Simulation summary

* ordered Na<sub>0.25</sub>Li<sub>0.75</sub>VO<sub>3</sub> [C2]: r2SCAN conventional cell volume (40 atoms) 492.4 Å³, volume per atom 12.31 Å³